Calculated properties

| crystal | functional | remark | result |
|---|---|---|---|
| BaPd(010) [Cmcm]/NdPt2(110) [Fd-3m] stack | r2SCAN+rVV10 | - | ideal work of separation 1.85 J m-2; minimum distance across the interface d_min 2.70 Å; work function of the film minus that of the substrate -1.41 eV |
| SrO(100) [Fm-3m]/Cu2O(110) [Pn-3m] stack | r2SCAN+rVV10 | - | ideal work of separation 1.45 J m-2; minimum distance across the interface d_min 1.84 Å; interfacial dipole -1.87 eV |
| I4/mmm SrGa4(112) on Im-3m W(100) | r2SCAN+rVV10 | - | ideal work of separation 3.75 J m-2; minimum distance across the interface d_min 2.61 Å; work function of the film minus that of the substrate -0.611 eV |
| ZnSiO3(100) [C2/c]/InSe(0001) [P63/mmc] stack | r2SCAN+rVV10 | - | ideal work of separation 0.48 J m-2; minimum distance across the interface d_min 2.54 Å; interfacial dipole 0.86 eV |
| Li(110) on Pb-ended PbTiO3(100) (tetragonal perovskite structure) | r2SCAN+rVV10 | this method failed its lab check | ideal work of separation 0.99 J m-2; adhesion work (no more than twice the surface energy of the metal) 0.99 J m-2; equilibrium wetting angle θ_eq 37 degrees |
| GaTe(20-1) [C2/m]/ZnTe(100) [F-43m] stack | r2SCAN+rVV10 | - | ideal work of separation 0.205 J m-2; minimum distance across the interface d_min 2.88 Å; interfacial dipole -0.552 eV |
| Ca(100) [Fm-3m]/Ir(100) [Fm-3m] stack | r2SCAN+rVV10 | - | ideal work of separation 3.68 J m-2; minimum distance across the interface d_min 2.98 Å; work function of the film minus that of the substrate -2.86 eV |
| Ni(001)/FeB-structured TiSi(210) interface | r2SCAN+rVV10 | this method failed its lab check | ideal work of separation 4.51 J m-2; adhesion work (no more than twice the surface energy of the metal) 4.51 J m-2; equilibrium wetting angle θ_eq 57 degrees |
| ZnSe(110) [F-43m]/ZrGeTe4(010) [Cmc21] stack | r2SCAN+rVV10 | - | ideal work of separation 0.299 J m-2; minimum distance across the interface d_min 2.99 Å; interfacial dipole 0.539 eV |
| I4/mcm V5Si3(100) on I4/mmm ZrAl3(001) | r2SCAN+rVV10 | - | ideal work of separation 3.48 J m-2; minimum distance across the interface d_min 2.51 Å; work function of the film minus that of the substrate -0.37 eV |
| Ta2C(10-10) [P-3m1]/SrTe(100) [Fm-3m] stack | r2SCAN+rVV10 | this method failed a lab check: work of separation | ideal work of separation 1.83 J m-2 |
| Fm-3m TiN(100) on Pm-3m Ti3AlN(100) | r2SCAN+rVV10 | - | ideal work of separation 3.89 J m-2; minimum distance across the interface d_min 2.02 Å; work function of the film minus that of the substrate -1.05 eV |
| Ni(111)/rhombohedral trifluoride-structured AlF3(10−10) interface | r2SCAN+rVV10 | this method failed a lab check: a work of adhesion's change between two substrates | ideal work of separation 0.26 J m-2; adhesion work (no more than twice the surface energy of the metal) 0.26 J m-2; equilibrium wetting angle θ_eq 153 degrees |
| ZnS(100) [F-43m]/ZnSiAs2(100) [I-42d] stack, fit 3 | r2SCAN+rVV10 | - | work of separation W_sep 2.50 J m-2; closest atomic contact across the interface 2.34 Å |
| GeTe(100) [Fm-3m]/RbAgO(110) [I4/mmm] stack | r2SCAN+rVV10 | - | ideal work of separation 0.39 J m-2; minimum distance across the interface d_min 2.62 Å; interfacial dipole 1.35 eV |
| TiSe(10-10) [P63/mmc]/NbN(100) [Fm-3m] stack, fit 2 | r2SCAN+rVV10 | - | ideal work of separation 0.860 J m-2; minimum distance across the interface d_min 2.76 Å; work function of the film minus that of the substrate 0.811 eV |